Formula; Symmetry; Method; Remark; Result
CsAg2Br2Cl; Ama2; r2SCAN meta-GGA; -; "unit cell volume (24 atoms) 802.3 Å³; volume per atom 33.43 Å³"
TlSe-type InKS2; -; optB88-vdW; -; unit cell volume (Z = 4) 412.2 Å³
Br4GeRb2; I4/mmm; r2SCAN meta-GGA; -; "cell volume V 514.6 Å³; number of formula units Z 2"
AlInPSb; R3m; DFT-LDA; -; "volume of the unit cell (hexagonal axes) 317.0 Å³; number of formula units Z 3"
CoMn4Pt; P21/m; GGA-PBEsol; doubtful; "cell volume 140.2 Å³; number of atoms in the cell 12"
Al2IrMg; P42/mnm; r2SCAN meta-GGA; -; "conventional cell volume (16 atoms) 286.7 Å³; volume per atom 17.92 Å³"
manganous sulfate; C2221; r2SCAN+U; -; volume of the conventional unit cell (Z = 4) 312.2 Å³
Ga2NTa4; Pbam; r2SCAN meta-GGA; -; cell volume (14 atoms) 216.0 Å³
BiLaO6Sr2; P21/c; r2SCAN meta-GGA; -; "unit-cell volume (20 atoms) 317.8 Å³; volume per atom 15.89 Å³"
Ti2NAs; R3m; vdW-DF3-opt1; -; "unit-cell volume (hexagonal axes) 152.2 Å³; number of atoms in the cell 12"
Fe2GeO5; P-1; r2SCAN+U; -; "cell volume (32 atoms) 354.2 Å³; volume per atom 11.07 Å³"
BaLaN; P4/nmm; SevenNet-l3i5 (machine-learned potential); doubtful: it relaxed to a cell whose proportions differ from the given one's by over 8%; "volume of the unit cell 199.7 Å³; number of formula units Z 2"
LuCoZn; Imma; HSE06 hybrid DFT; -; "unit cell volume 192.0 Å³; number of formula units Z 4"
MgSb2Sn; I-42d; SevenNet-0 (machine-learned potential); -; unit cell volume (Z = 4) 574.7 Å³
Ba3Hf2O7; I4/mmm; PET-OMat-S (machine-learned potential); -; "unit-cell volume 387.9 Å³; number of atoms in the cell 24; volume per atom 16.16 Å³"
La2Cu2Pb; P4/mbm; GGA-PBE; -; "cell volume 251.2 Å³; number of formula units Z 2; volume per atom 25.12 Å³"
Al3As4Ga; Amm2; GFN1-xTB (tight binding); -; "unit cell volume 355.8 Å³; number of formula units Z 2; volume per atom 22.24 Å³"
S4SnZr; C2/m; DFT-LDA; -; "volume of the conventional unit cell 255.1 Å³; number of atoms in the cell 12"
AlGa2O6Sc; R3; MACE-MPA-0 (machine-learned potential); -; volume of the conventional unit cell (hexagonal axes, 30 atoms) 303.5 Å³
stannite-type Cu2HgSiTe4; -; GGA-PBEsol; -; "unit-cell volume (16 atoms) 438.0 Å³; volume per atom 27.37 Å³"
Al12Ta; Im-3; GGA-PBE; -; volume of the conventional unit cell (26 atoms) 451.0 Å³
NiSi; Pmmn; PET-OMat-S (machine-learned potential); -; "cell volume V (4 atoms) 46.27 Å³; volume per atom 11.57 Å³"
P2ScV2Zr; I4mm; r2SCAN meta-GGA; -; "conventional cell volume 184.0 Å³; number of formula units Z 2"
Br6HgNpTl2; R3; r2SCAN+U; -; "volume of the conventional unit cell (hexagonal axes) 1280 Å³; number of formula units Z 3; volume per atom 42.65 Å³"
Co5CuSe8; F-43m; r2SCAN meta-GGA; -; "conventional cell volume 989.0 Å³; number of atoms in the cell 56; volume per atom 17.66 Å³"
zinc-blende tin monocarbide; F-43m; PET-OMat-S (machine-learned potential); -; "unit-cell volume (Z = 4) 131.3 Å³; volume per atom 16.41 Å³"
F6NiZr; Fm-3m; r2SCAN+U; -; "conventional cell volume (32 atoms) 514.2 Å³; volume per atom 16.07 Å³"
aluminium nitride; Pmn21; r2SCAN meta-GGA; -; "unit cell volume 169.3 Å³; number of formula units Z 8"
ScSnZn2; P4/mmm; r2SCAN meta-GGA; -; "cell volume V 73.04 Å³; number of atoms in the cell 4"
Sb3Sc4Te; Cmmm; r2SCAN+rVV10; -; "cell volume 402.9 Å³; number of atoms in the cell 16"
N2Ni3Y3Zn2; R-3m; r2SCAN meta-GGA; -; "volume of the conventional unit cell (hexagonal axes) 944.0 Å³; number of atoms in the cell 60; volume per atom 15.73 Å³"
B4CoNi5Sc2; Cmmm; r2SCAN meta-GGA; -; "unit cell volume 245.9 Å³; number of atoms in the cell 24"